First-principles data

crystal & space group & theory & conventional cell volume [Å³] & number of formula units Z & volume per atom [Å³] \\
\hline
SnGe₂Si₂ & Cm & HISS & 468.0 & 4 & 23.40 \\